formula & space group & functional & result \\
\hline
Sn₃Si₅ & P3m1, #156 & GFN1-xTB (tight binding) & unit cell volume 204.4 Å³; number of atoms in the cell 8; volume per atom 25.54 Å³ \\
CrP₃O₉ & Cc, #9 & r²SCAN+U+rVV10 & cell volume V 620.4 Å³; number of formula units Z 4 \\
Sc2TiInN & P4/mmm & optPBE-vdW & unit cell volume (5 atoms) 84.39 Å³ \\
BaY₂TiO₆ & P2₁, #4 & r²SCAN & unit cell volume (20 atoms) 269.6 Å³ \\
B₂Al₂AsSb₃ & Fmm2, #42 & r²SCAN & cell volume V 709.3 Å³; number of atoms in the cell 32 \\
SnPb₄S₃Se₂ & I4/mmm, #139 & LDA & unit cell volume 523.8 Å³; number of formula units Z 2 \\
Se & P3₁21, #152 & PBE+D3(BJ) & unit cell volume 73.34 Å³; number of atoms in the cell 3 \\
Rh₂Ta₉S₆ & P6̄2m, #189 & r²SCAN & unit-cell volume 315.5 Å³; number of atoms in the cell 17 \\
Mn₂Fe₅Al & I4/mmm, #139 & MACE-MPA-0 (machine-learned potential) & volume of the conventional unit cell (Z = 2) 183.5 Å³; volume per atom 11.47 Å³ \\
Sr₂MgReO₆ & Fm3̄m, #225 & SevenNet-l3i5 (machine-learned potential) & volume of the conventional unit cell 507.9 Å³; number of formula units Z 4 \\
sulvanite Cu₃NbS₄ & - & PBE & unit-cell volume (Z = 1) 170.6 Å³ \\
Mg₁₀Sb₂Te₇ & Imm2, #44 & r²SCAN+rVV10 & unit cell volume (Z = 2) 1233 Å³ \\
Li₅Ga₂ & C2/m, #12 & r²SCAN & unit cell volume 436.5 Å³; number of atoms in the cell 28 \\
K₂BaNiO₃ & P4/mmm, #123 & r²SCAN+U & unit-cell volume (7 atoms) 139.0 Å³ \\
HfAg₃ & Pm3̄m, #221 & PBE & unit cell volume 76.25 Å³; number of atoms in the cell 4 \\
Bi₂MoO₆ & P2₁, #4 & r²SCAN+rVV10 & volume of the unit cell 266.9 Å³; number of atoms in the cell 18 \\
TaW2 & C2/m & PET-OMat-S (machine-learned potential) & conventional cell volume (12 atoms) 201.2 Å³ \\
MoSi & P2₁3, #198 & rev-vdW-DF2 & conventional cell volume (Z = 4) 115.9 Å³ \\
Ti₂TaC₂ & Cm, #8 & r²SCAN & unit cell volume (Z = 4) 247.4 Å³ \\
Cs₂PtTe₂ & Immm, #71 & r²SCAN+rVV10 & unit-cell volume (Z = 2) 374.6 Å³ \\
Ta₃VC₄ & Pm3̄m, #221 & r²SCAN & cell volume V 85.71 Å³; number of formula units Z 1; volume per atom 10.71 Å³ \\
Zn₂AlO₄ & I4/mmm, #139 & r²SCAN & conventional cell volume (Z = 2) 139.0 Å³; volume per atom 9.928 Å³ \\
antifluorite K₂PtCl₆ & Fm3̄m, #225 & PET-MAD-S 1.6 (machine-learned potential) & cell volume V (Z = 4) 942.9 Å³ \\
Zr₅TiO₂ & Pmm2, #25 & PBEsol & volume of the conventional unit cell 132.3 Å³; number of atoms in the cell 8 \\